HgAl₂Se₄ (space group I4̄2m) by HSE06 → calculated electronic band gap 2.25 eV
ScNi₂Si (space group Fm3̄m) by r²SCAN → atomic volume 12.7 Å³/atom
Sb₂S₂BrCl (space group Pmn2₁) by HSE06+D3 → atomic volume 24.6 Å³/atom
3R-NbS₂, two-dimensional (2D) nanosheet, 3-layer by PBE+D3(BJ) → energy of cleavage 0.58 J m⁻²
AlB2-type NbB2 (space group P6/mmm) by CHGNet 0.3.0 (machine-learned potential) → atomic volume 9.4 Å³/atom
ScCo₂B₂ (space group I4/mmm), compare: mixture by LDA → LDA equilibrium volume 9.64 Å³/atom, energy of formation ΔEf (DFT-LDA) -0.724 eV atom⁻¹
MnMo₂O₄ (space group Ima2) by r²SCAN → net magnetization 0.00 μB per atom
CdTlPbSb (space group P4/nmm) by r²SCAN → atomic volume 30.4 Å³/atom